DFT results

With HSE06 + SOC, we obtain for holes in SbAsS3 (space group Pnma) a S (600 K, doping 1e+18 cm⁻³) of 704 μV K⁻¹, a S (600 K, doping 1e+19 cm⁻³) of 506 μV K⁻¹, a S (600 K, doping 1e+20 cm⁻³) of 311 μV K⁻¹ and a S (600 K, doping 1e+21 cm⁻³) of 128 μV K⁻¹.
With r2SCAN + SOC, we obtain for holes in Zr₃Al₄C₆ (space group R3̄m, no. 166) (remark: The undoped crystal's own electrons and holes change the coefficient by 10 μV/K or more up to 10²¹ per cm³ at 300 K, up to 10²¹ at 600 K and up to 10²¹ at 900 K, and the second set's often at heavier doping and lower temperature too. Those values hang on the overlap, and on giving electrons and holes the same relaxation time. r2SCAN can close a real gap. HSE06 gives these bands no gap) a S (600 K, doping 1e+20 cm⁻³) of 4 μV K⁻¹ and a S (600 K, doping 1e+21 cm⁻³) of 7 μV K⁻¹.
Calculations on holes in pyrite-type SiN₂ with r2SCAN + SOC yield a S (600 K, doping 1e+18 cm⁻³) of 735 μV K⁻¹, a S (600 K, doping 1e+19 cm⁻³) of 537 μV K⁻¹, a S (600 K, doping 1e+20 cm⁻³) of 339 μV K⁻¹ and a S (600 K, doping 1e+21 cm⁻³) of 149 μV K⁻¹.
Calculations on electrons in SrAl2O4 (space group C2) with HSE06 + SOC yield a S (600 K, doping 1e+18 cm⁻³) of -475 μV K⁻¹, a S (600 K, doping 1e+19 cm⁻³) of -280 μV K⁻¹ and a S (600 K, doping 1e+20 cm⁻³) of -112 μV K⁻¹.